DFT results

At the CHGNet 0.3.0 (machine-learned potential) level, hexagonal titanium sulfide TiS [P-6m2, no. 187] (remark: without LO-TO splitting) shows a highest-frequency Γ mode without LO–TO splitting of 241 cm⁻¹. According to r²SCAN, zincospiroffite (Zn2Te3O8) has a modulus of rigidity (G) of 20.8 GPa, a Young's modulus of 54.3 GPa, a ν of 0.31, a density of 5.54 g cm⁻³, a bulk modulus under hydrostatic loading of 45.7 GPa and a universal anisotropic index of 1.6. At the r2SCAN+U and HSE06 level, rhombohedral bismuth iron scandium oxide BiFe2ScO6 [R3, no. 146] shows an elastic constant C15 of -6.5 GPa. According to GGA-PBEsol, tetragonal Au-Cu-Zn compound AuCu3Zn4 [P4/mmm, no. 123] has an E_f of -0.13 eV/atom.